Computed values

With r²SCAN, we obtain for monoclinic NaMg(SO<sub>4</sub>)F·2H<sub>2</sub>O (P2<sub>1</sub>/m) an EFG tensor eigenvalue V<sub>zz</sub> for Na of -0.90 ×10²¹ V/m², an asymmetry parameter of the electric field gradient at Na of 0.35, an abs(C<sub>Q</sub>) for Na of 2.26 MHz, a max. NQR freq. (Na) of 1.15 MHz, an EFG tensor eigenvalue V<sub>zz</sub> for Mg of -0.98 ×10²¹ V/m² and an asymmetry parameter of the electric field gradient at Mg of 0.70.
With r²SCAN, we obtain for orthorhombic CoMgAs (Pnma) an EFG tensor eigenvalue V<sub>zz</sub> for Mg of -0.87 ×10²¹ V/m², an asymmetry parameter of the electric field gradient at Mg of 0.31, an abs(C<sub>Q</sub>) for Mg of 4.17 MHz, a max. NQR freq. (Mg) of 1.23 MHz, an EFG tensor eigenvalue V<sub>zz</sub> for Co of 4.27 ×10²¹ V/m² and an asymmetry parameter of the electric field gradient at Co of 0.79.
With r²SCAN, we obtain for tetragonal Sn<sub>3</sub>Rh<sub>4</sub>LaSr<sub>2</sub> (P-4m2) an EFG tensor eigenvalue V<sub>zz</sub> for Sr of -1.99 ×10²¹ V/m², an asymmetry parameter of the electric field gradient at Sr of 0.69, an abs(C<sub>Q</sub>) for Sr of 14.7 MHz, a max. NQR freq. (Sr) of 2.35 MHz, an EFG tensor eigenvalue V<sub>zz</sub> for La of 24.4 ×10²¹ V/m² and an asymmetry parameter of the electric field gradient at La of 0.00.
Calculations on monoclinic Ba<sub>3</sub>PS (P2<sub>1</sub>/m) with r2SCAN+rVV10 yield an EFG tensor eigenvalue V<sub>zz</sub> for P of 1.50 ×10²¹ V/m², an asymmetry parameter of the electric field gradient at P of 0.03, an EFG tensor eigenvalue V<sub>zz</sub> for S of -0.18 ×10²¹ V/m², an asymmetry parameter of the electric field gradient at S of 0.49, an abs(C<sub>Q</sub>) for S of 0.300 MHz and a max. NQR freq. (S) of 0.156 MHz.
With r²SCAN, we obtain for Y2Sc3Ni2 (C2/m) an EFG tensor eigenvalue V<sub>zz</sub> for Y of -5.36 ×10²¹ V/m², an asymmetry parameter of the electric field gradient at Y of 0.08, an EFG tensor eigenvalue V<sub>zz</sub> for Ni of 4.86 ×10²¹ V/m², an asymmetry parameter of the electric field gradient at Ni of 0.80, an abs(C<sub>Q</sub>) for Ni of 19.0 MHz and a max. NQR freq. (Ni) of 10.5 MHz.
With r²SCAN, we obtain for SnNb3S6 (P6322) an EFG tensor eigenvalue V<sub>zz</sub> for Sn of -1.74 ×10²¹ V/m², an asymmetry parameter of the electric field gradient at Sn of 0.00, an EFG tensor eigenvalue V<sub>zz</sub> for S of 3.08 ×10²¹ V/m², an asymmetry parameter of the electric field gradient at S of 0.40, an abs(C<sub>Q</sub>) for S of 5.17 MHz and a max. NQR freq. (S) of 2.66 MHz.
Calculations on Mn5GeSi2 (Amm2) with r²SCAN yield an EFG tensor eigenvalue V<sub>zz</sub> for Ge of 8.54 ×10²¹ V/m², an asymmetry parameter of the electric field gradient at Ge of 0.86, an abs(C<sub>Q</sub>) for Ge of 40.5 MHz and a max. NQR freq. (Ge) of 6.32 MHz.
Calculations on tetragonal BiSc<sub>3</sub> (I4/mmm) with r²SCAN yield an EFG tensor eigenvalue V<sub>zz</sub> for Bi of 21.1 ×10²¹ V/m², an asymmetry parameter of the electric field gradient at Bi of 0.00, an abs(C<sub>Q</sub>) for Bi of 215 MHz and a max. NQR freq. (Bi) of 35.8 MHz.
With r²SCAN, we obtain for tetragonal Al<sub>2</sub>GaNi<sub>9</sub> (P4/mmm) an EFG tensor eigenvalue V<sub>zz</sub> for Ga of 0.30 ×10²¹ V/m², an asymmetry parameter of the electric field gradient at Ga of 0.00, an abs(C<sub>Q</sub>) for Ga of 1.23 MHz, a max. NQR freq. (Ga) of 0.617 MHz, an EFG tensor eigenvalue V<sub>zz</sub> for Al of -0.04 ×10²¹ V/m² and an asymmetry parameter of the electric field gradient at Al of 0.00.
With r2SCAN+rVV10, we obtain for orthorhombic PtSr<sub>3</sub>Ba (Cmc2<sub>1</sub>) an EFG tensor eigenvalue V<sub>zz</sub> for Ba of -2.85 ×10²¹ V/m², an asymmetry parameter of the electric field gradient at Ba of 0.87, an abs(C<sub>Q</sub>) for Ba of 16.3 MHz and a max. NQR freq. (Ba) of 9.09 MHz.
Calculations on tetragonal AlPtNiMn (I-4m2) with r²SCAN yield an EFG tensor eigenvalue V<sub>zz</sub> for Mn of -0.69 ×10²¹ V/m², an asymmetry parameter of the electric field gradient at Mn of 0.00, an abs(C<sub>Q</sub>) for Mn of 5.47 MHz, a max. NQR freq. (Mn) of 1.64 MHz, an EFG tensor eigenvalue V<sub>zz</sub> for Ni of -2.83 ×10²¹ V/m² and an asymmetry parameter of the electric field gradient at Ni of 0.00.
With r²SCAN, we obtain for Ni3B (Pnma) an EFG tensor eigenvalue V<sub>zz</sub> for B of -0.38 ×10²¹ V/m², an asymmetry parameter of the electric field gradient at B of 0.28, an abs(C<sub>Q</sub>) for B of 0.378 MHz and a max. NQR freq. (B) of 0.191 MHz.
Calculations on Tl2Pd2O7 (Fd-3m) with r²SCAN yield an EFG tensor eigenvalue V<sub>zz</sub> for Tl of -20.0 ×10²¹ V/m² and an asymmetry parameter of the electric field gradient at Tl of 0.00.
With r²SCAN, we obtain for tetragonal OsMg<sub>2</sub>BaH<sub>8</sub> (P4<sub>2</sub>/mmc) an EFG tensor eigenvalue V<sub>zz</sub> for Ba of -8.50 ×10²¹ V/m², an asymmetry parameter of the electric field gradient at Ba of 0.10, an abs(C<sub>Q</sub>) for Ba of 48.5 MHz, a max. NQR freq. (Ba) of 24.3 MHz, an EFG tensor eigenvalue V<sub>zz</sub> for Mg of 1.45 ×10²¹ V/m² and an asymmetry parameter of the electric field gradient at Mg of 0.37.
Calculations on Sc7Ru2Se2 (Imm2) with r²SCAN yield an EFG tensor eigenvalue V<sub>zz</sub> for Ru of -12.5 ×10²¹ V/m², an asymmetry parameter of the electric field gradient at Ru of 0.50, an abs(C<sub>Q</sub>) for Ru of 139 MHz and a max. NQR freq. (Ru) of 39.9 MHz.
With r²SCAN, we obtain for La3YNi8 (R3m) an EFG tensor eigenvalue V<sub>zz</sub> for Y of 0.40 ×10²¹ V/m² and an asymmetry parameter of the electric field gradient at Y of 0.00.